Simulation summary

With r2SCAN meta-GGA, we obtain for Ti₅RhAl₁₀ in P4mm, #99 a unit cell volume of 247.6 Å³, a number of atoms in the cell of 16 and a volume per atom of 15.47 Å³.

With SevenNet-0 (machine-learned potential), we obtain for CuScF₄ in R-3m, #166 a cell volume V (hexagonal axes, 18 atoms) of 225.8 Å³ and a volume per atom of 12.55 Å³.

With r2SCAN meta-GGA, we obtain for LiTiPdTl in F-43m a volume of the unit cell of 259.9 Å³ and a number of atoms in the cell of 16.

With DFT (PBE), we obtain for Ba₂CaBiO₆ in R-3, #148 a unit cell volume (hexagonal axes, 30 atoms) of 499.2 Å³.